[DFT (r2SCAN)] vanadium cobalt silicide V2CoSi (space group #40): elastic stiffness constant C11 = 360 GPa, elastic stiffness constant C12 = 126 GPa, elastic stiffness constant C13 = 149 GPa, elastic stiffness constant C22 = 326 GPa, elastic stiffness constant C23 = 167 GPa, elastic stiffness constant C33 = 327 GPa
[r2SCAN + SOC] Sr7Y6SeF30 (space group #148): split-off energy Δ_so = 0.27 eV, spin-orbit-induced spin splitting in the valence band = 0.00 meV, valence-band linear Rashba/Dresselhaus spin-splitting coefficient = 0.00 eV Å, energy separation of the spin-split conduction bands = 0.00 meV, CB spin-splitting coefficient α = 0.00 eV Å